Calculated properties

Calculations on Sc5GaTe4 (I4/m) with r2SCAN yield a unit-cell volume (20 atoms) of 497.8 Å³.
Calculations on Sc4AsBi3 (Cmmm) with PBEsol yield a unit-cell volume of 392.8 Å³ and a number of formula units Z of 2.
With r2SCAN, we obtain for CuGa2PS2 (I-4m2) a unit-cell volume of 230.0 Å³ and a number of atoms in the cell of 12.
With rMS-RPBEl, we obtain for SrCaU2O8 (P2/m) a unit-cell volume of 162.8 Å³ and a number of formula units Z of 1.
Calculations on lepidocrocite-type VO(OH) (Cmc21) with r²SCAN+rVV10 yield a unit-cell volume of 145.0 Å³ and a number of formula units Z of 4.
Calculations on Co7Al2 (P-3m1) with r2SCAN yield a unit-cell volume of 102.2 Å³ and a number of formula units Z of 1.
With r2SCAN, we obtain for orthorhombic CoSe2 a unit-cell volume of 104.5 Å³ and a number of atoms in the cell of 6.
With PBE, we obtain for GaBP2 (P-4m2) a unit-cell volume (Z = 1) of 64.61 Å³.
Calculations on CsCoO2 (P4/nmm) with HSE06 (remark: not the ground state) yield a unit-cell volume (Z = 2) of 145.5 Å³.
With PET-OMat-S (machine-learned potential), we obtain for MoFeGa (I4mm) a unit-cell volume (6 atoms) of 80.46 Å³.
With r2SCAN, we obtain for Tl2SiKrF6 (I4/mmm) a unit-cell volume (Z = 2) of 373.4 Å³.
With r2SCAN, we obtain for SrIr2Al3 (P6/mmm) a unit-cell volume of 109.9 Å³ and a number of formula units Z of 1.
Calculations on NaTl2PuI6 (R3) with r²SCAN+U yield a unit-cell volume (hexagonal axes, 30 atoms) of 1342 Å³.
Calculations on Sr3SnGe3 (Cmcm) with r2SCAN yield a unit-cell volume of 784.0 Å³ and a number of atoms in the cell of 28.
With EAM (force field), we obtain for B20 PtAl (P213) a unit-cell volume of 122.4 Å³ and a number of formula units Z of 4.
With r²SCAN+rVV10, we obtain for Sr5CaBi4 (C2/m) a unit-cell volume of 793.8 Å³ and a number of formula units Z of 2.